1. TaNbMn4 (F-43m): LDA (remark: doubtful) net magnetic moment 0.01 μB/formula unit
2. YBiO (P-1): r2SCAN+rVV10 total magnetic moment 0.00 μB per formula unit